AgPS in Pnma, #62, point defect Vac_P, at the defect's most favorable μ limit by r²SCAN with HSE06 band edges -> formation energy (E_F = E_g/2) 1.15 eV
chalcopyrite silver gallium selenide, point defect H_i, at the defect's most favorable μ limit by r²SCAN+rVV10 with HSE06 band edges -> formation energy (E_F = E_g/2) 1.54 eV
Y(CN2)F in P21/m, #11, point defect Dy_Y, atomic chemical potentials pinned by the products of host decomposition by r²SCAN with HSE06 band edges -> formation energy (E_F = E_g/2) 0.17 eV
disilicon dinitride oxide in Cmc21, #36, point defect Ti_i, at the defect's most favorable μ limit by r²SCAN with HSE06 band edges -> formation energy (E_F = E_g/2) 4.08 eV
Mg2In2Se5 in P-3m1, #164, point defect Vac_In, at the defect's most favorable μ limit by r²SCAN+rVV10 with HSE06 band edges (remark: further charges may be stable) -> formation energy (E_F = E_g/2) 1.77 eV
Sr6CaHf(BO3)6 in R-3, interstitial H, in the growth that favours it most by r²SCAN with HSE06 band edges -> formation energy (E_F = E_g/2) 1.56 eV
AcCl3 in P63/m, La on Ac's site, in the growth that favours it most by r²SCAN+rVV10 with HSE06 band edges (remark: further charges may be stable) -> formation energy (E_F = E_g/2) 0.02 eV
C10H14N8O4S2 in P21/c, N vacancy, site 4e at 0.04 0.16 0.6, in equilibrium with the phases into which the crystal would decompose by r²SCAN+rVV10 with HSE06 band edges (remark: further charges may be stable) -> formation energy (E_F = E_g/2) 2.75 eV
Y3O4Br in Cmcm, #63, point defect Mg_Y, 4c site (0, 0.38, 0.25), most favorable growth conditions for this defect by r²SCAN with HSE06 band edges -> formation energy (E_F = E_g/2) 1.05 eV
palladium iodate in Pbca, #61, point defect H_i, atomic chemical potentials pinned by the products of host decomposition by r²SCAN+rVV10 with HSE06 band edges -> formation energy (E_F = E_g/2) 1.00 eV
BN in F-43m, Al on B's site, in the growth that favours it most by r²SCAN with HSE06 band edges -> formation energy (E_F = E_g/2) 3.00 eV
Al2MoO6 in P42/mnm, #136, point defect Al_Mo, at the defect's most favorable μ limit by r²SCAN with HSE06 band edges (remark: further charges may be stable) -> formation energy (E_F = E_g/2) 3.84 eV
Ag2Ta4O11 in R-3c, #167, point defect Ti_Ta, Wyckoff 18e, x = 0.36, y = 0, z = 0.25, equilibrated with the competing phases the compound would decompose into by r²SCAN with HSE06 band edges (remark: further charges may be stable) -> formation energy (E_F = E_g/2) 0.14 eV
bixbyite dysprosium oxide, point defect Vac_Dy, 8a site (0, 0, 0), most favorable growth conditions for the defect by r²SCAN with HSE06 band edges -> formation energy (E_F = E_g/2) 2.65 eV
HgZnS2 in Cm, #8, point defect Zn_Hg, 2a site (0, 0, 0), most favorable growth conditions for the defect by r²SCAN with HSE06 band edges -> formation energy (E_F = E_g/2) -0.03 eV
double perovskite Ba2InSbO6, point defect Ho_In, at the defect's most favorable μ limit by r²SCAN with HSE06 band edges -> formation energy (E_F = E_g/2) 0.03 eV